compound & symmetry & system & theory & remark & final-state energy E_FS for H2 dissociation (adjacent fragments, RPBE) [eV] \\
\hline
Ba2LaReO6 & C2/m & (112) surface & RPBE & on (112), nearest to La and O & -0.11 \\